[DFT (r2SCAN)] orthorhombic Ni₃CoFe (#63): ΔE_hull = 25 meV/atom, cohesive energy = 4.75 eV per atom, density of states at the Fermi level = 0.60 per eV per atom, band-structure Sommerfeld coefficient γ_band = 7.05 mJ/(mol K²), ρ = 8.93 g cm⁻³
[DFT (r2SCAN)] rhombohedral Ti₄CrSe₈ (#166): ΔE_hull = 50 meV/atom, cohesive energy = 4.47 eV per atom, density of states at the Fermi level = 0.47 per eV per atom, band-structure Sommerfeld coefficient γ_band = 14.3 mJ/(mol K²), ρ = 5.10 g cm⁻³
[DFT (r2SCAN)] tetragonal Pd₂CaSi₂ (#139): ΔE_hull = 0.0 meV/atom, cohesive energy = 4.74 eV per atom, density of states at the Fermi level = 0.51 per eV per atom, band-structure Sommerfeld coefficient γ_band = 6.00 mJ/(mol K²), ρ = 5.91 g cm⁻³
[r2SCAN+U] rhombohedral Mn₃LuRa₄O₁₂ (#166): ΔE_hull = 1 meV/atom, density of states at the Fermi level = 0.50 per eV per atom, band-structure Sommerfeld coefficient γ_band = 23.6 mJ/(mol K²), ρ = 8.37 g cm⁻³, heat of formation with spin-orbit effects included = -2.651 eV per atom